crystal & space group & method & volume of the conventional unit cell [Å³] & number of atoms in the cell \\
\hline
Ti2OsAl & Pmma & r2SCAN meta-GGA & 121.2 & 8 \\